First-principles data

LiCa₂AgBr₆ (space group R3), on the lattice of LiCa2AgCl6 by HSE06+BSE => exciton binding energy (lowest direct state) 0.759 eV, BSE refractive index at 589 nm 2.112